Calculated properties

Within r2SCAN+rVV10 with HSE06 band edges, a cubic ZnS(100)/Ca4Sb2O(001) heterostructure is found to have a valence offset (film less substrate) of -1.88 eV and a conduction offset (film less substrate) of 0.16 eV. cubic ZnS(110)/Mg2Ge(110) was studied in r2SCAN+rVV10, where its work of separation equals 0.72 J/m², its shortest distance across equals 2.40 Å and its interface dipole equals 0.49 eV. Recoil-free γ-ray resonance absorption by iridium-193 in intermetallic CoRuIr in No. 44 was studied in r²SCAN, where its isomer shift against Ir metal (Ir) equals 1.06 mm/s. Within r2SCAN + spin-orbit coupling, intermetallic TiV2W in No. 225 is found to have an orbital moments (spins along a, Ti) of -0.017 μB, an orbital moments (spins along a, V) of -0.040 μB and an orbital moments (spins along a, W) of -0.029 μB.